Computed values

r²SCAN predicts that Sr2RuPtIn4 (Amm2) has a width of the energy range where the principal components of Re ε differ in sign of 0.00 eV and a ⟨ε_2^inter⟩ (800–2500 nm) of 31. r²SCAN predicts that CaPdPtGa2 (P4/nmm) has a width of the energy range where the principal components of Re ε differ in sign of 0.00 eV and a ⟨ε_2^inter⟩ (800–2500 nm) of 51. r²SCAN predicts that Sc4Zn2Al5 intermetallic (P2/m) has a width of the energy range where the principal components of Re ε differ in sign of 0.00 eV and a ⟨ε_2^inter⟩ (800–2500 nm) of 39. r²SCAN predicts that Y2Pd3Zn intermetallic (P6_3/mmc) has a width of the energy range where the principal components of Re ε differ in sign of 0.00 eV and a ⟨ε_2^inter⟩ (800–2500 nm) of 34.